DFT results

With r²SCAN, we obtain for BaPb$_2$IF$_5$ (space group P4/nmm, No. 129) a calculated density of 7.02 g/cm^3, an energy relative to competing phases of -36 meV per atom and a cohesive energy E$_c$ of 4.32 eV per atom.
Experimentally, Ca3Al2As4 (C2/c) has a density of 3.71 g/cm³ (X-ray density, X-ray diffraction). Calculations on Ca$_3$Al$_2$As$_4$ (calcium aluminum arsenide) (space group C2/c, No. 15) with r2SCAN+rVV10 yield a calculated density of 3.66 g/cm^3, an energy relative to competing phases of -23 meV per atom and a cohesive energy E$_c$ of 4.08 eV per atom.